First-principles data

[r2SCAN+rVV10] Li2HgSiTe4 [I-42m, No. 121]: unit cell volume (16 atoms) = 479.0 Å³
[PBE] Mg3Nb2O8 [R-3m]: cell volume V (hexagonal axes, 39 atoms) = 480.5 Å³
[r2SCAN] VRu3Ga2 [P4/mmm, No. 123]: cell volume V (Z = 1) = 80.52 Å³, volume per atom = 13.42 Å³
[r2SCAN] TiV4C [P4/nmm, No. 129]: cell volume V = 152.4 Å³, number of formula units Z = 2, volume per atom = 12.70 Å³
[SevenNet-l3i5+D3(BJ) (machine-learned potential)] Cs3AgO [P63/mmc]: volume of the unit cell (Z = 2) = 379.3 Å³
[SevenNet-l3i5 (machine-learned potential)] LaScNb2O8 [Cm]: volume of the unit cell = 338.9 Å³, number of atoms in the cell = 24
[HISS] Sc3Ni2Cu [P-3m1]: unit cell volume = 194.2 Å³, number of formula units Z = 2, volume per atom = 16.19 Å³
[PET-OMat-S (machine-learned potential)] ScTe2Sb3Se [R3m, No. 160] (remark: doubtful: it relaxed to a cell whose proportions differ from the given one's by over 8%): unit-cell volume (hexagonal axes) = 612.6 Å³, number of formula units Z = 3, volume per atom = 29.17 Å³